AlInO3 (space group R3c)
functional: PBE
volume of the unit cell (hexagonal axes): 315.9 Å³
number of formula units Z: 6
volume per atom: 10.53 Å³

potassium hexafluorobismuthate (space group R$\bar{3}$)
functional: SevenNet-l3i5 (machine-learned potential)
unit cell volume (hexagonal axes, Z = 3): 417.7 Å³
volume per atom: 17.41 Å³

As$_{2}$BIn$_{6}$P$_{5}$ (space group I4mm)
functional: GFN1-xTB (tight binding)
volume of the conventional unit cell (28 atoms): 538.0 Å³

Ag5InTe4 (space group P-42m)
functional: r2SCAN+rVV10
unit cell volume (10 atoms): 281.9 Å³
volume per atom: 28.19 Å³

strontium hexafluorosilicate (space group P4/mnc)
functional: PBE
unit cell volume: 279.2 Å³
number of formula units Z: 2

Al$_{2}$MgSe$_{4}$ (space group R$\bar{3}$m)
functional: r2SCAN+rVV10
volume of the conventional unit cell (hexagonal axes): 503.2 Å³
number of atoms in the cell: 21

C$_{2}$GeSi$_{3}$ (space group C2)
functional: PBE
conventional cell volume (24 atoms): 329.2 Å³

MnNiY (space group Imma)
functional: r2SCAN
unit cell volume: 204.6 Å³
number of formula units Z: 4
volume per atom: 17.05 Å³

Ga$_{2}$Pd$_{5}$Sc (space group I4/mmm)
functional: r2SCAN
volume of the conventional unit cell: 241.0 Å³
number of formula units Z: 2
volume per atom: 15.06 Å³

BiNa$_{6}$Sb (space group P$\bar{6}$m2)
functional: PBEsol
unit cell volume: 236.6 Å³
number of atoms in the cell: 8

wolframite-type ScNbO4 (space group P2/c)
functional: r2SCAN
cell volume (12 atoms): 139.7 Å³
volume per atom: 11.64 Å³

Na (space group Im-3m)
functional: PBE
volume of the unit cell: 73.18 Å³
number of atoms in the cell: 2

CoSc (space group Cmcm)
functional: r2SCAN
volume of the conventional unit cell: 131.2 Å³
number of atoms in the cell: 8
volume per atom: 16.40 Å³

As$_{4}$TaW (space group Cm)
functional: LDA
unit cell volume (Z = 2): 202.1 Å³

Li$_{2}$O$_{6}$SbTa (space group R$\bar{3}$)
functional: vdW-DF-C09
cell volume (hexagonal axes): 320.1 Å³
number of atoms in the cell: 30

Na2Cr2O7 (space group C2)
functional: PBE
unit cell volume (Z = 2): 563.2 Å³

CuPt (space group P2$_{1}$3)
functional: PET-OMat-S (machine-learned potential)
conventional cell volume: 113.3 Å³
number of atoms in the cell: 8

In3Ga3S3TeSe2 (space group P31m)
functional: HSE06+D3(BJ)
conventional cell volume (12 atoms): 303.3 Å³

SnPb7Se4Te4 (space group Pm)
functional: rev-vdW-DF2
conventional cell volume: 505.5 Å³
number of formula units Z: 1

Mg$_{3}$S$_{2}$Se (space group I$\bar{4}$m2)
functional: PBEsol
conventional cell volume: 284.1 Å³
number of formula units Z: 2
volume per atom: 23.68 Å³

NaS$_{6}$Ta (space group Cc)
functional: r2SCAN
unit-cell volume (Z = 4): 691.2 Å³
volume per atom: 21.60 Å³

gamma-silicon nitride
functional: GFN1-xTB (tight binding)
unit cell volume: 504.9 Å³
number of atoms in the cell: 56

Li$_{2}$O$_{4}$RhSc (space group P$\bar{3}$m1)
functional: optB86b-vdW
unit cell volume: 97.37 Å³
number of atoms in the cell: 8
volume per atom: 12.17 Å³

WRu2Ni (space group P4/mmm)
functional: HSE03
unit cell volume (4 atoms): 52.58 Å³
volume per atom: 13.14 Å³